First-principles data

tetragonal Ge8Ni8Th3 in I4/mmm, no. 139; r²SCAN; volume of the conventional unit cell 601.5 Å³; number of atoms in the cell 38
hexagonal TeY in P-6m2, no. 187; GGA-PBEsol; volume of the conventional unit cell 56.67 Å³; number of atoms in the cell 2; volume per atom 28.33 Å³
rhombohedral GeS4Sr3 in R3m, no. 160; r²SCAN; cell volume (hexagonal axes, 24 atoms) 645.1 Å³
orthorhombic Cu2S4SiZn in Cmcm, no. 63; r²SCAN; cell volume V 604.5 Å³; number of formula units Z 4; volume per atom 18.89 Å³